Q: What does r2SCAN give for CuMn2GeS4 (No. 121)?
A: The mean Bader basin volume (Cu) is 14.2 Å³, the mean Bader basin volume (Mn) is 13.9 Å³, the mean Bader basin volume (Ge) is 16.6 Å³ and the mean Bader basin volume (S) is 26.7 Å³.

Q: What does r2SCAN+rVV10 give for RbAl(NH2)4 (No. 85)?
A: The elastic constant (C11) is 39.1 GPa, the elastic constant (C12) is 15.9 GPa, the elastic constant (C13) is 9.2 GPa, the elastic constant (C33) is 31.5 GPa, the elastic constant (C44) is 11.5 GPa and the elastic constant (C66) is 20.1 GPa.